{"compound": "dolomite-type BaTi(BO₃)₂", "system": "samarium incorporated on the barium sublattice (Sm_Ba)", "method": "hybrid DFT (HSE06)", "remark": "further charges may be stable; The perfect crystal gains by a distortion that a defect or a carrier set off in another calculation, so it is probably unstable at 0 K, and these numbers are for the undistorted form; 4f levels left out", "(+/0) level relative to the valence band maximum [eV]": 3.47, "(+/0) level's depth below the conduction band minimum [eV]": 0.76}
{"compound": "La3CuSnSe7", "space_group": "P63", "system": "F on Se's site, site 6c at 0.1 0.25 0.47", "method": "hybrid DFT (HSE06)", "remark": "further charges may be stable", "(+/-) level relative to the valence band maximum [eV]": 1.89, "(+/-) level's depth below the conduction band minimum [eV]": 0.29}
{"compound": "Ag₃NbS₄", "space_group": "P4̄3m, #215", "system": "niobium interstitial (Nbᵢ)", "method": "hybrid DFT (HSE06)", "(+/0) level relative to the valence band maximum [eV]": 1.77, "(+/0) level's depth below the conduction band minimum [eV]": 0.78}
{"compound": "Au₃ScO₆", "space_group": "P1̄, #2", "system": "fluorine incorporated on the oxygen sublattice (F_O), Wyck. 2i, x/a = 0.24, y/b = 0.69, z/c = 0.15", "method": "r2SCAN with HSE06 band edges", "remark": "further charges may be stable", "(+/0) level relative to the valence band maximum [eV]": 1.36, "(+/0) level's depth below the conduction band minimum [eV]": 1.18}
{"compound": "α-quartz SiO₂", "space_group": "P3₂21, #154", "system": "sodium–boron defect pair (Naᵢ–B_Si)", "method": "PBE0", "(+/0) level relative to the valence band maximum [eV]": 1.44}